F$_{7}$NaW (R3m, rhombohedral) by GGA-PBE → net magnetic moment 0.00 μB per atom
Bi$_{2}$RbS$_{4}$Tl (R$\bar{3}$m, rhombohedral) by r²SCAN → net magnetic moment 0.00 μB per atom
AsCa$_{2}$Cl$_{5}$Mn$_{2}$ (R$\bar{3}$m, rhombohedral) by r2SCAN+U+rVV10 → net magnetic moment 0.00 μB per atom
Cs2CeI6 (Fm-3m) by GGA-PBE → net magnetic moment 0.00 μB per atom
antifluorite dirhodium phosphide by GGA-PBE → net magnetic moment 0.00 μB per atom
Ge$_{2}$MoTiZr$_{2}$ (Immm, orthorhombic) by r²SCAN → net magnetic moment 0.00 μB per atom
BeCsO$_{4}$V (F$\bar{4}$3m, cubic) by r2SCAN+rVV10 → net magnetic moment 0.00 μB per atom
LaNiAsH (P4/nmm) by r²SCAN → net magnetic moment 0.00 μB per atom
BeNi$_{4}$V (P4/nmm, tetragonal) by r²SCAN → net magnetic moment 0.00 μB per atom
double perovskite lead scandium antimonate by r2SCAN+rVV10 → net magnetic moment 0.00 μB per atom
Cl$_{3}$LiSc (Fddd, orthorhombic) by r²SCAN → net magnetic moment 0.00 μB per atom
Cl$_{2}$InTl (C2/m, monoclinic) by vdW-DF-cx → net magnetic moment 0.00 μB per atom